DFT results

At the r2SCAN+U level, F₆Na₂PuRb (R3, No. 146) shows an enthalpy of formation of -3.40 eV/atom.
According to r2SCAN+rVV10, RbLiReBr6 (P-31c) has an enthalpy of formation of -1.05 eV/atom.
At the r2SCAN level, Al₅CoMn (Cmcm, No. 63) shows an enthalpy of formation of -0.31 eV/atom.
According to HSE06, FNSiSnSr₆ (F4̄3m, No. 216) has an enthalpy of formation of -1.10 eV/atom.
At the r2SCAN+rVV10 level, KBr7 (Cmcm) shows an enthalpy of formation of -0.46 eV/atom.
At the r2SCAN+rVV10 level, molybdic oxide (R3c, No. 161) shows an enthalpy of formation of -2.08 eV/atom. Experiment gives MoO3 (orthorhombic MoO3 type, Pnma) a formation enthalpy of -180.3 kcal/mol (298 K).
According to r2SCAN, CaCu4P2 (P21/c) has an enthalpy of formation of -0.48 eV/atom.
At the OFR2 level, Ni₅PdPt₄ (P4/mmm, No. 123) (remark: doubtful: it includes the strain energy of another functional's geometry) shows an enthalpy of formation of -0.07 eV/atom.
At the r2SCAN+rVV10 level, Ba₂Bi₃ (P4/mbm, No. 127) shows an enthalpy of formation of -0.90 eV/atom.
At the r2SCAN level, FLiO₆SrTa₂ (Imma, No. 74) shows an enthalpy of formation of -3.24 eV/atom.
At the AM05 level, Ag₂In₅ (C2/m, No. 12) shows an enthalpy of formation of 0.02 eV/atom.
At the r2SCAN level, Li₅O₅Rh (C2/m, No. 12) shows an enthalpy of formation of -1.68 eV/atom.
At the r2SCAN+D3(BJ) level, ordered MgSe₀.₅Te₀.₅ (R3̄m, No. 166) shows an enthalpy of formation of -1.22 eV/atom.
According to PBEsol, orthorhombic B19 nickel titanium (remark: doubtful: it relaxed to a cell whose proportions differ from the given one's by over 8%) has an enthalpy of formation of -0.40 eV/atom. As measured, TiNi (phase not stated) has a formation enthalpy of -15.9 kcal/mol, or -0.345 eV/atom (298 K).
According to WC, FeLu₃O₆ (Cmc2₁, No. 36) (remark: doubtful: it includes the strain energy of another functional's geometry) has an enthalpy of formation of -3.00 eV/atom.
According to r2SCAN, Am₂BrO₂ (C2/m, No. 12) has an enthalpy of formation of -2.88 eV/atom.
At the LDA level, C₆H₄F₄Br₂P₂ (P1̄, No. 2) shows an enthalpy of formation of -0.46 eV/atom.
According to PBEsol, NbTa₂V₄W₂ (C2/m, No. 12) has an enthalpy of formation of 0.00 eV/atom.
According to r2SCAN+rVV10, Mn₂PtSe₆ (C2/m, No. 12) has an enthalpy of formation of -0.58 eV/atom.
According to r2SCAN, Ba₂InO₆Te (Fm3̄m, No. 225) has an enthalpy of formation of -2.18 eV/atom.
At the r2SCAN level, LiO₄PRa (P31c, No. 159) shows an enthalpy of formation of -2.89 eV/atom.
At the PBEsol level, Ge₂PdSrZn (I4̄m2, No. 119) shows an enthalpy of formation of -0.59 eV/atom.
According to r2SCAN, AlSi₂Y (P3̄m1, No. 164) has an enthalpy of formation of -0.49 eV/atom.
At the r2SCAN level, Bi₂C₃N₃Zr₈ (P3̄m1, No. 164) shows an enthalpy of formation of -1.17 eV/atom.